First-principles data

crystal & space group & theory & remark & magnetic moment [μB/formula unit] \\
\hline
Ag3IrBr2Cl6 & C2/m & r2SCAN+rVV10 & - & 0.49 \\
monoclinic Tl$_{2}$NaF$_{4}$ & C2/m & r2SCAN+rVV10 & - & 0.00 \\
orthorhombic Ga$_{3}$CrMg$_{2}$ & Cmcm & r2SCAN meta-GGA & - & 0.00 \\
monoclinic FeV & P2$_{1}$/m & DFT (PBEsol) & not the ground state & 1.01 \\
tetragonal silver orthovanadate & P-42$_{1}$c & r2SCAN meta-GGA & - & 0.00 \\
chalcopyrite copper aluminum ditelluride & - & HSEsol & - & 0.00 \\
tetragonal MnGe$_{2}$ & I4/mcm & DFT (PBE) & - & 1.58 \\
tetragonal InZnLa$_{2}$ & P4/mmm & r2SCAN meta-GGA & - & 0.00 \\
Co6Ni9Ga & P-6m2 & r2SCAN meta-GGA & - & 17.24 \\
cubic InNi$_{4}$Gd & F-43m & AM05+U & - & 6.98 \\
Li3Ag2MnF8 & Cm & PBE+U & another spin order may be lower & 4.00 \\
orthorhombic NiRb$_{2}$Sb$_{2}$ & Cmcm & r2SCAN+rVV10 & - & 0.00 \\
orthorhombic GaCu$_{2}$Ge & Pmmn & r2SCAN meta-GGA & - & 0.00 \\
BiScS3 & Pnma & r2SCAN+rVV10 & - & 0.00 \\
orthorhombic FeMnSi$_{5}$ & Amm2 & r2SCAN meta-GGA & - & 0.00 \\
rhombohedral AlCo$_{8}$Nb$_{3}$ & R3m & DFT (PBEsol) & - & 1.52 \\